[r²SCAN with HSE06 band edges] Ge(111) covered by YSb (remark: this method failed its lab check): electron barrier = 0.62 eV, hole barrier = 0.04 eV
[HSE] Y impurity at the Ti site of the TiSi(111)/Si(001) heterointerface, 1.12·10¹⁴ at./cm² (remark: an idealized interface; the same calculation in r2SCAN failed its lab check): electron barrier = 0.54 eV, hole barrier = 0.61 eV
[r²SCAN+rVV10 with HSE06 band edges] Cmcm LaRh(010) on Pm-3m RbCaF3(100) (remark: this method failed a lab check: a barrier's change between two metals on one substrate): electron barrier = 1.37 eV, hole barrier = 7.34 eV
[r²SCAN with HSE06 band edges] Si(111) covered by BaSi, with segregated Be (remark: this method failed its lab check): electron barrier = 0.71 eV, hole barrier = 0.41 eV
[r²SCAN with HSE06 band edges] Y2Au on GaAs(001) (remark: this method failed its lab check): electron barrier = 0.14 eV, hole barrier = 1.08 eV
[r²SCAN with HSE06 band edges] SiGe(001) covered by Ti2Pd (remark: this method failed its lab check): electron barrier = 0.49 eV, hole barrier = 0.55 eV
[r²SCAN with hybrid band edges] GaP channel with an a-Hf0.6Si0.4O2 dielectric (remark: a learned potential made the glass; this method failed its lab check): electron barrier = 2.236 eV, hole barrier = 2.903 eV
[r²SCAN+rVV10 with HSE06 band edges] LaSe(100) on top of PdS2(001) (remark: this method failed a lab check: a barrier's change between two metals on one substrate): electron barrier = 0.256 eV, hole barrier = 0.650 eV
[r²SCAN+rVV10 with HSE06 band edges] HfN(100) on top of CaSO4(010) (remark: this method failed a lab check: a barrier's change between two metals on one substrate): electron barrier = 1.47 eV, hole barrier = 6.75 eV
[r²SCAN with hybrid band edges] InP channel with an a-Sc0.5Tb0.5O1.09N0.27 dielectric (remark: a learned potential made the glass; this method failed its lab check; 4f levels left out): electron barrier = 1.985 eV, hole barrier = 0.758 eV
[r²SCAN+rVV10 with HSE06 band edges] Ni(100) on top of Sr2TiO4(001) (remark: this method failed a lab check: a barrier's change between two metals on one substrate): electron barrier = 0.470 eV, hole barrier = 3.06 eV
[r²SCAN+rVV10 with HSE06 band edges] monolayer InSe on Cr(100) (remark: the sheet didn't stay whole; this method failed a lab check: a barrier's change between two contacts, against spectra): electron barrier = 1.12 eV, hole barrier = 1.29 eV